Calculated properties

compound  symmetry  system  functional  remark  result
C2 W1 Y1  Pnma  conduction electrons  r2SCAN + spin-orbit coupling  The undoped crystal's own electrons and holes change the coefficient by 10 μV/K or more up to 10²¹ per cm³ at 300 K, up to 10²¹ at 600 K and up to 10²¹ at 900 K, and the second set's often at heavier doping and lower temperature too. Those values, of which some even have their sign reversed, hang on the overlap, and on giving electrons and holes the same relaxation time. r2SCAN can close a real gap. HSE06 gives these bands no gap  Seebeck coefficient at 300 K and a carrier concentration of 1e+20 cm⁻³ -1 μV K⁻¹; Seebeck coefficient at 300 K and a carrier concentration of 1e+21 cm⁻³ 1 μV K⁻¹
SrNiHfS3  P21/m  -  r²SCAN  -  volume magnetization μ_0M 0.007 T; electron spin polarisation at ε_F 8 %
CrB-type ThPt  -  -  r²SCAN  -  shear modulus 27 GPa; tensile modulus 76 GPa
Zn2VSe4  I-4  -  optB88-vdW  -  density of states within about 0.4 eV of the Fermi energy 0.312 states/eV per atom; spin polarization P close to the Fermi level 98.55 %; largest local magnetic moment (spin contribution) 1.222 μB
BaTiS3  Cmmm  -  HSE  -  crystallographic density D_x 4.160 g cm⁻³; mean distance to the closest neighbouring atom 2.552 Å; unit-cell edge length a 6.745 Å; lattice constant b 14.06 Å; unit-cell parameter c 4.738 Å; average Ti-site bond length (6 nearest neighbors) 2.416 Å
Cd1 Se2 Zn1  P3m1  V_{Se} defect, 1b position, fractional coordinates 1/3, 2/3, 0.85  r2SCAN+rVV10 with HSE06 band edges  further charges may be stable  ε(2+/0) − E_v 0.36 eV; E_c − ε(2+/0) 1.40 eV
C3 Hf2 Ta1  Pnma  -  r²SCAN  -  average interband contribution to Im(ε) in the 800–2500 nm range 12
magnesium monoxide  Fm-3m  Co interstitial migration, rock-salt, net charge 0, unpaired electrons: 1  r²SCAN  -  migration barrier in all three dimensions 0.10 eV
CuNiFeTe3  P21/m  -  r2SCAN+rVV10  -  magnetic moment per atom 0.00 μB/atom
Ba1 F5 I1 Pb2  P4/nmm  -  r2SCAN shifted to the HSE06 gap + spin-orbit coupling  -  refractive index perpendicular to the c axis at 589 nm 2.14; n_c(589 nm) 2.04
Ir1 Mo1 O6  P2₁/c  -  r²SCAN  -  ΔH_f -1.27 eV/atom
zinc orthosilicate phase II  -  at 9 GPa  r²SCAN  without LO-TO splitting  highest optical phonon frequency at Γ 974 1/cm